tetragonal Cr3WSb8 (P422); HSE06 hybrid DFT; conventional cell volume (Z = 1): 263.2 Å³; volume per atom: 21.94 Å³
ZrAu (P4/nmm); DFT (PBEsol); conventional cell volume: 77.34 Å³; number of atoms in the cell: 4
rhombohedral CsZnScS3 (R3m); r2SCAN+rVV10; conventional cell volume (hexagonal axes): 422.5 Å³; number of atoms in the cell: 18
orthorhombic TlVO3 (Pbcm); r2SCAN meta-GGA; conventional cell volume (20 atoms): 333.2 Å³